r²SCAN+rVV10 predicts that Ba3Pt2As4 (space group C2/m) (remark: metallic, and in good metals electrons carry most of the heat) has a Pugh's ductility index (B/G) of 2.08, a longitudinal wave velocity of 3.75 km s⁻¹, a sound velocity v_T (shear mode) of 2.03 km s⁻¹, a mean acoustic wave velocity of 2.26 km s⁻¹, a Debye characteristic temperature of 227 K and a minimum lattice thermal conductivity of 0.49 W/(m·K).